Calculations on NiIr2 (No. 71) with DFT (LDA) yield a volume of the unit cell of 76.56 Å³ and a number of formula units Z of 2.
Calculations on Pt3Ag (No. 221) with DFT (LDA) yield a unit-cell volume (4 atoms) of 60.16 Å³.
Calculations on W4GaC2As (No. 187) with optB88-vdW yield a cell volume (Z = 1) of 109.3 Å³ and a volume per atom of 13.66 Å³.
Calculations on PbGe2C (No. 156) with rev-vdW-DF2 yield a unit-cell volume of 80.50 Å³ and a number of formula units Z of 1.
With PET-OMAD-S (machine-learned potential), we obtain for Ga3PAsSb (No. 156) a conventional cell volume (Z = 1) of 141.7 Å³ and a volume per atom of 23.62 Å³.
With DFT (r2SCAN), we obtain for Lu2Sc2N2O3 (No. 8) a conventional cell volume (18 atoms) of 242.2 Å³.
With PET-MAD-S 1.6 (machine-learned potential), we obtain for Ge2CSi5 (No. 6) a cell volume V (8 atoms) of 143.0 Å³ and a volume per atom of 17.88 Å³.
Calculations on LaPt2ZnAg (No. 22) with PET-MAD-S 1.6 (machine-learned potential) yield a volume of the unit cell of 401.4 Å³ and a number of atoms in the cell of 20.